Simulation summary

Ba4Au2S4BrCl (space group P2/m) by evGW0@r2SCAN (remark: doubtful: the cells may differ in a second way, such as a distortion that only some of them made, so their differences needn't come from the stated change) => calculated band gap 3.5 eV
Ba3Sn2N2 (barium tin nitride) (space group P21/m) by r2SCAN+rVV10 => mean Bader basin volume (Ba) 28.8 Å³, mean Bader basin volume (Sn) 37.9 Å³, mean Bader basin volume (N) 18.9 Å³